DFT (r2SCAN) gives CaGe3Ni (I4mm, tetragonal) a cell volume V of 180.5 Å³ and a number of formula units Z of 2.
r²SCAN+rVV10 predicts that W2TiSe4Te2 (P3m1) has a unit-cell volume of 208.8 Å³ and a number of formula units Z of 1.
r²SCAN+rVV10 gives KFeF4 (Cmcm) a unit cell volume of 357.4 Å³, a number of atoms in the cell of 24 and a volume per atom of 14.89 Å³.
revPBE predicts that AlMn3 (I4/mmm, tetragonal) has a unit cell volume of 105.0 Å³ and a number of formula units Z of 2.